tetragonal SrY2In2 intermetallic (P4/mbm)
functional: r2SCAN meta-GGA
electrons per atom (filled shells, Y 4d): 2.0
band centre from the Fermi level (filled shells, Y 4d): -1.36 eV
electrons per atom (filled shells, In 5s): 1.2
band centre from the Fermi level (filled shells, In 5s): -5.55 eV
electrons per atom (filled shells, In 5p): 2.6
band centre from the Fermi level (filled shells, In 5p): -1.61 eV